DFT results

With r2SCAN+rVV10, we obtain for AlTi4Te8 in F-43m a largest spin magnetic moment in an atom-centered sphere of 0.77 μ_B and a total energy of the lowest non-AM ordering minus that of the lowest AM ordering of -46 meV per magnetic atom.
Calculations on hexagonal WSi2 in P6222 with r²SCAN yield a fully quasi-harmonic mean linear thermal expansivity at T = 300 K computed with r2SCAN of 7.5 10⁻⁶/K and a percentage of the positive CTE contribution offset by negative-Grüneisen modes at 300 K (r2SCAN) of 0.00 %. As measured, WSi2 (C11b, I4/mmm) has a linear thermal expansion coefficient of 8.28 10⁻⁶/K.
With r2SCAN + spin-orbit coupling, we obtain for KTlZrF6 in P-31c a SOC-induced valence-band spin splitting of 0.00 meV, a valence-band spin-splitting constant of 0.00 eV Å, a conduction-electron spin splitting of 0.00 meV and a spin-splitting strength α in the conduction band of 0.00 eV Å.
Calculations on La2AgAu6 in P-3m1 with r²SCAN yield an electronic density of states N(E_F) with SO coupling of 0.45 per eV per atom.
Calculations on Ir4Pt in I4/m with r²SCAN yield a V/N of 14.4 Å^3/atom.
With r²SCAN, we obtain for the (110) surface of CoAsS (cobalt sulfarsenide) in Pmn21 (terminated by AsS over 2 Co) a scalar surface stress ½ Tr f (positive if tensile) of 0.1 N/m.
Calculations on Cs7Cu6F19 in P21/c with r²SCAN yield an energy above the ground-state hull of 1 meV per atom, a cohesive energy E_c of 3.79 eV per atom and a mass density of 4.90 g cm⁻³.
Calculations on the SrS2(100)/Ge2Sb2Te5(0001) interface with r2SCAN+rVV10 yield a work of separation of 0.43 J m-2, a minimum atom–atom distance between film and substrate of 3.27 Å and an interfacial dipole energy of -0.13 eV.
Calculations on FeB2 (iron diboride) in Pnma with r2SCAN+rVV10 yield a G of 258 GPa and a Young modulus of 615 GPa.
Calculations on RbKGa3 in I4/mmm with r²SCAN yield a n(Rb 4p) per atom summed over filled states of 6.0, a band center ε_4p − E_VBM of occupied Rb states of -12.91 eV, a n(K 3p) per atom summed over filled states of 6.0, a band center ε_3p − E_VBM of occupied K states of -15.78 eV, a n(Ga 4s) per atom summed over filled states of 1.1 and a band center ε_4s − E_VBM of occupied Ga states of -5.84 eV.
Calculations on AgAuSn in F-43m with GGA-PBEsol yield a V/N of 21.8 Å^3/atom.
Calculations on OsClF3 in P-1 with r2SCAN+rVV10 yield an effective mass of holes at an angle of 10° to [01−1] of 16 m₀.
With r²SCAN, we obtain for CaRh3Ge2 in P6/mmm (-2% uniaxial strain along [0001]) (remark: doubtful: the k-mesh, or the interpolation on it, may be too coarse) a N(E) within ~0.2 eV of E_F of 0.293 states/eV per atom.
Calculations on In5GaP2As4 in P4mm with GGA-PBEsol yield a V/N of 21.3 Å^3/atom.
With r²SCAN, we obtain for Ta2Nb3Mo2 in R-3m an electronic density of states N(E_F) with SO coupling of 0.94 per eV per atom.
With r²SCAN, we obtain for MgTeO4 in P21/c (at 600 K) a κ_L ∥ a (within one 100 nm grain) of 4.7 W m⁻¹ K⁻¹, a κ_L along b in a single 100 nm grain of 6.3 W m⁻¹ K⁻¹ and a κ_L along c in a single 100 nm grain of 8.3 W m⁻¹ K⁻¹.
With r²SCAN, we obtain for Hf3Mn2Pd in P4/mmm a lowest q = 0 optical phonon frequency ν_opt (minus sign if imaginary) of 64.42 cm-1.
Calculations on pyrite-type RuS2 in Pa-3 with SCAN yield a formation enthalpy of -0.70 eV per atom. In the lab, it shows a formation enthalpy of -48.1 kcal/mol, or -0.695 eV/atom (298 K).
Calculations on Pb2Ge3C in P3m1 with r²SCAN yield a V/N of 24.4 Å^3/atom.
With r2SCAN+rVV10 shifted to the HSE06 gap, we obtain for La4N2TeSe2 in C2/m a refractive index n for 589 nm light polarised at 45° to the c axis of 2.82, a refractive index n_b at 589 nm of 2.88 and a refractive index n at 16° from [100] (λ = 589 nm) of 2.94.
With r2SCAN + spin-orbit coupling, we obtain for Ba2Bi2S5 in C2/m (remark: The undoped crystal's own electrons and holes change the coefficient by 10 μV/K or more up to 10¹⁸ per cm³ at 900 K, and the second set's often at heavier doping and lower temperature too. Those values hang on the gap, and on giving electrons and holes the same relaxation time. r2SCAN usually makes a gap too narrow. HSE06 gives these bands a gap of 1.28 eV) an undoped Seebeck coefficient at 600 K in the density-of-states scattering model of -131 μV K⁻¹ and an undoped Seebeck coefficient at 900 K in the density-of-states scattering model of -52 μV K⁻¹.
With r²SCAN, we obtain for Ni5ZnTe in P4/mmm a Ni 3d PDOS at E_F (states/eV/Ni atom) of 0.45, a Zn 3d PDOS at E_F (states/eV/Zn atom) of 0.006, a Te 5s PDOS at E_F (states/eV/Te atom) of 0.012 and a Te 5p PDOS at E_F (states/eV/Te atom) of 0.18.
Calculations on 4Hc-TaSe2 in P63mc (+6.75% shear strain between [11-20] and [0001]) with r2SCAN+rVV10 yield a N(E) within ~0.4 eV of E_F of 0.638 states/eV per atom.
With r2SCAN+rVV10 with HSE06 band edges, we obtain for P63/mmc C(0001) on F-43m InAs(110) (remark: this method failed a lab check: a barrier's change between two metals on one substrate) an E_c − E_F at the interface of -0.312 eV and an E_F − E_v at the interface of 0.603 eV.
Calculations on MgZrRhAl in F-43m with r²SCAN (remark: signs depend on the cell's orientation) yield a piezoelectric stress coefficient e14 of 1.07 C m⁻².
Calculations on CaLaPt8Ga2 in P6/mmm with r²SCAN yield a n(Ga 4s) per atom summed over filled states of 1.2, a gallium 4s band centre (filled states only, Fermi level at zero) of -7.51 eV, a n(Ga 4p) per atom summed over filled states of 2.3 and a gallium 4p band centre (filled states only, Fermi level at zero) of -4.28 eV.
Calculations on VWRhPt in Pmmm with r²SCAN yield a computed band gap with SOC of 0.00 eV.
Calculations on PbSn3Te4 in Cmmm with HSE06 + spin-orbit coupling yield a Seebeck coefficient along c at zero doping and T = 300 K of 34 μV K⁻¹, a Seebeck coefficient along c at zero doping and T = 600 K of 41 μV K⁻¹ and a Seebeck coefficient along c at zero doping and T = 900 K of 60 μV K⁻¹.
Calculations on a L12 ScRh3(311) slab (5.8 Å film) with HISS yield a computed band gap E_g of 0.00 eV.
Calculations on RhGaAl2 in Cmcm with r²SCAN yield a ratio of absorption cross-section to particle volume for a small sphere suspended in water at wavelengths of 400 to 700 nm of 11 μm²/μm³ and a ratio of absorption cross-section to particle volume for a small sphere suspended in water at wavelengths of 700 to 1350 nm of 4.8 μm²/μm³.
With rVV10, we obtain for ordered GaTe0.75Se0.25 in P3m1 (at 1.5 GPa) a lowest q = 0 optical phonon frequency ν_opt (minus sign if imaginary) of 21.67 cm-1.
With r²SCAN, we obtain for Ag2Cu(NO3)4 in P-1 an effective density of states at the valence band edge at 300 K of 1.9e+20 cm^-3, an energy separation to the next valence band of the same spin of 0.03 eV and a separation of the valence-band edges of the two spin channels of 0.19 eV.